Simulation summary

Ti2Fe2Ir2InGa (P-4m2) / DFT-r2SCAN / calculated band gap: 0.0 eV
SrN2Br2 (C2/m) / r2SCAN+rVV10 / volume: 32 Å³ per atom
ZnO (zinc(II) oxide), As replacing O / DFT-HSE06 (remark: further charges may be stable) / transition level above valence band (+3/+1): 1.11 eV / transition level below conduction band (+3/+1): 1.42 eV / transition level above valence band (+1/0): 1.30 eV / transition level below conduction band (+1/0): 1.22 eV / transition level above valence band (0/-1): 1.91 eV / transition level below conduction band (0/-1): 0.61 eV [experimental value: ZnO (P63mc): defect level above the valence band 164 meV (for As, As-related acceptor, deeper of two, photoluminescence), defect level above the valence band 0.12 eV (for As, acceptor, activation energy)]
Na2BeSiO4 (P2_1/c), Li replacing Be, at the chemical potential limit most favorable to the defect / r2SCAN with HSE06 band edges (remark: further charges may be stable) / formation energy with Fermi level at valence band top (charge +1): 2.09 eV / formation energy with Fermi level at valence band top (charge 0): 1.10 eV / formation energy with Fermi level at valence band top (charge -1): 3.20 eV
Sc3Cu9Ga2 (Immm) / DFT-r2SCAN / volume: 15 Å³ per atom
MgZnTe2 (P-4m2), (001) biaxial strain, ε∥ = -2.25%, ε⊥ = 0 / r2SCAN+D4 (remark: without LO-TO splitting) / top optical phonon: 324 cm⁻¹
InP(110) (F-43m) on top of Al5C3N(0001) (P6_3/mmc) / r2SCAN+rVV10 / work of separation: 0.48 J/m² / shortest distance across: 2.52 Å / interface dipole: 0.61 eV
Al2Mo3O12 (aluminum molybdate) (Ia-3d) / DFT-r2SCAN / density: 3.72 g/cm³ / energy above competing phases: 80 meV/atom / cohesive energy: 5.80 eV/atom
LaFe9Al4 (I4/mcm) / DFT-r2SCAN / resistivity times mean free path along worst axis: 24.3 ×10⁻¹⁶ Ω m² / spin polarisation of current: 68 %
Li3Mn2O5 (P-1) / r2SCAN+U / electrons per atom (filled shells, Mn 3d): 4.9 / band centre from the valence band top (filled shells, Mn 3d): -4.23 eV / electrons per atom (filled shells, O 2p): 5.1 / band centre from the valence band top (filled shells, O 2p): -3.52 eV
Pb3Hg3S2Se4 (Cm) / DFT-r2SCAN / volume: 32 Å³ per atom
K3La2CeO6 (C2/m) / r2SCAN+U / energy above hull: 0.0 meV/atom / density: 4.75 g/cm³